DFT (r2SCAN) run on Hf3Rh3Ge2Sb (P-62m) finished: unit cell volume (9 atoms) = 155.0 Å³
r2SCAN+rVV10 run on C5H5AgO4 (P21) finished: unit cell volume (60 atoms) = 587.4 Å³
PET-MAD-S 1.6 (machine-learned potential) run on Hf4NbMoC4N2 (C2) finished: unit-cell volume = 277.2 Å³, number of atoms in the cell = 24
r2SCAN+U run on FeV3Sb2(PO4)6 (P1) finished: conventional cell volume (36 atoms) = 472.7 Å³
DFT (PBE) run on CsCl-type IrGa finished: cell volume = 28.56 Å³, number of formula units Z = 1, volume per atom = 14.28 Å³
DFT (PBE) run on La2Th4Tc9Os3 (R-3m) finished: unit-cell volume (hexagonal axes) = 1052 Å³, number of atoms in the cell = 54, volume per atom = 19.48 Å³
DFT (PBE) run on Ta2WAl9 (Fmmm) finished: volume of the conventional unit cell (48 atoms) = 754.4 Å³
DFT (r2SCAN) run on ordered InCuHfSe0.5S2.5 (Pm) finished: unit cell volume = 268.9 Å³, number of atoms in the cell = 12
DFT (r2SCAN) run on RbMo2O6 (Cmmm) finished: volume of the unit cell (Z = 2) = 261.4 Å³
r2SCAN+rVV10 run on Ba2SiS (Cmcm) finished: volume of the conventional unit cell = 520.6 Å³, number of atoms in the cell = 16, volume per atom = 32.54 Å³
DFT (r2SCAN) run on wurtzite indium antimonide (P6_3mc) finished: cell volume (Z = 2) = 140.9 Å³
DFT (PBEsol) run on GaAlBi2 (Cm) finished: volume of the unit cell (8 atoms) = 255.1 Å³